Calculated properties

spin-polarised G₀W₀@HSE06 (with r2SCAN+U's spin-orbit coupling added) gives Na4NbO5 (P-1) (start: HSE06) a CBM spin splitting (G0W0+SOC, HSE06 starting point) of 3.48 eV and an energy of the lowest unoccupied d state above the CBM (G0W0 on HSE06, with SOC) of 3.50 eV.